First-principles data

compound  space group  method  remark  result
tetragonal RhNi2Cr  P4/mmm  r2SCAN+SOC  -  MAE 0.11 meV per magnetic atom; magnetic hardness parameter κ 3.61; upper bound on (BH)_max 22 kJ/m³; spin magnetization 0.33 T
orthorhombic Co4Hf3Sc  Pmmm  r2SCAN+SOC  -  MAE 0.010 meV per magnetic atom; spin magnetization 0.29 T
MgV4Ru5  P4/mmm  r2SCAN+SOC  -  MAE 0.019 meV per magnetic atom; spin magnetization 0.12 T
trigonal IrPtCaO6  P-31c  r2SCAN+SOC  may be wrong, to judge by measurements  MAE 23 meV per magnetic atom